Computed values

r2SCAN+rVV10 run on Immm RbO(011) on C2/m Al2O3(100) finished: work of separation per unit area = 0.244 J/m², shortest interatomic distance across the interface = 2.98 Å, interface dipole potential step ΔV = -0.663 eV
r²SCAN run on YSc2Mg2 [Cmcm, orthorhombic] finished: number of interstitial electrons per formula unit = 0.25
r2SCAN+rVV10 run on CsGdAuTe3 [Cmcm, orthorhombic] finished: nearest-neighbour bond length d(Au–Te) = 2.74 Å, nearest-neighbour bond length d(Gd–Te) = 3.08 Å, nearest-neighbour bond length d(Cs–Te) = 3.79 Å
r²SCAN run on ScZr2N2 [Immm, orthorhombic] finished: volume = 14.5 Å³ per atom
r²SCAN run on Ir8Ge8Cl [Cm, monoclinic], no spin finished: formation energy from the elements = -0.13 eV atom⁻¹
r²SCAN run on Nb3GaC [Cmcm] finished: mass per unit volume = 8.05 g/cc, ΔE vs. competing phases = -26 meV atom⁻¹, E_coh = 6.53 eV atom⁻¹, D(EF) = 0.46 per eV per atom
r²SCAN run on Y12Cu6Al [Im-3, cubic] finished: 450 nm reflectance = 52 %, 550 nm reflectance = 54 %, 633 nm reflectance = 53 %, 650 nm reflectance = 54 %
r²SCAN run on amorphous Ni50Ta30B20 (remark: a learned potential made the glass) finished: dens. = 12.1 g/cc
GW (G0W0 from HSE06) run on RbAg2YCl6 [R-3, rhombohedral] finished: computed smallest direct gap = 5.974 eV
HSE06 run on ordered HgAs0.75P1.25 [P1, triclinic] finished: computed electronic band gap = 0.96 eV
r2SCAN+U+rVV10 run on FeBr3 [R-3, rhombohedral] finished: electric field gradient (EFG) Vzz at iron nuclei = -0.21 ×10²¹ V/m², iron electric field gradient (EFG) asymmetry parameter = 0.00, electric field gradient (EFG) Vzz at bromine nuclei = -24.2 ×10²¹ V/m², bromine electric field gradient (EFG) asymmetry parameter = 0.24, size of the Br NMR quadrupolar coupling CQ = 181 MHz, highest nuclear quadrupole resonance frequency of bromine = 91.2 MHz
HSEsol run on PbZnSSe [P3m1, trigonal] finished: computed smallest direct gap = 1.913 eV